Simulation summary

Formula & Symmetry & Theory & Result \\
\hline
ScTi2TaN4 & P2/m & DFT-r2SCAN & ħω_p 6.62 eV; v_F,rms 6.71 ×10⁵ m/s; resistivity–mean free path product (ρλ) 7.87 ×10⁻¹⁶ Ω m²; minimum plasma energy ħω_p 6.18 eV; maximum plasma energy ħω_p 7.01 eV; resistivity × MFP along the best axis 7.22 ×10⁻¹⁶ Ω m² \\
CoHfB4 & Pbam & DFT-r2SCAN & ħω_p 2.88 eV; v_F,rms 2.99 ×10⁵ m/s; resistivity–mean free path product (ρλ) 19.4 ×10⁻¹⁶ Ω m²; minimum plasma energy ħω_p 2.30 eV; maximum plasma energy ħω_p 3.29 eV; resistivity × MFP along the best axis 15.2 ×10⁻¹⁶ Ω m² \\
PtBaP & P213 & DFT-r2SCAN & ħω_p 1.67 eV; v_F,rms 2.93 ×10⁵ m/s; resistivity–mean free path product (ρλ) 55.5 ×10⁻¹⁶ Ω m² \\
Ga3Nb5 & I4/mcm & DFT-r2SCAN & ħω_p 2.71 eV; v_F,rms 3.04 ×10⁵ m/s; resistivity–mean free path product (ρλ) 22.7 ×10⁻¹⁶ Ω m²; minimum plasma energy ħω_p 2.00 eV; maximum plasma energy ħω_p 3.75 eV; resistivity × MFP along the best axis 13.8 ×10⁻¹⁶ Ω m² \\
LaCaBa2 & P4mm & DFT-r2SCAN & ħω_p 1.14 eV; v_F,rms 2.82 ×10⁵ m/s; resistivity–mean free path product (ρλ) 112 ×10⁻¹⁶ Ω m²; minimum plasma energy ħω_p 1.14 eV; maximum plasma energy ħω_p 1.15 eV; resistivity × MFP along the best axis 108 ×10⁻¹⁶ Ω m² \\
ZnPd4Mg2Y & R-3m & DFT-r2SCAN & ħω_p 5.79 eV; v_F,rms 7.12 ×10⁵ m/s; resistivity–mean free path product (ρλ) 11.0 ×10⁻¹⁶ Ω m²; minimum plasma energy ħω_p 5.04 eV; maximum plasma energy ħω_p 6.13 eV; resistivity × MFP along the best axis 9.89 ×10⁻¹⁶ Ω m² \\
PdZr2Ge2 & P4/mbm & DFT-r2SCAN & ħω_p 2.51 eV; v_F,rms 2.63 ×10⁵ m/s; resistivity–mean free path product (ρλ) 25.2 ×10⁻¹⁶ Ω m²; minimum plasma energy ħω_p 2.39 eV; maximum plasma energy ħω_p 2.56 eV; resistivity × MFP along the best axis 24.9 ×10⁻¹⁶ Ω m² \\
Ti3ZnSr4O12 & Im-3m & DFT-r2SCAN & ħω_p 2.23 eV; v_F,rms 2.67 ×10⁵ m/s; resistivity–mean free path product (ρλ) 29.2 ×10⁻¹⁶ Ω m²; spin polarization of the current -98 % \\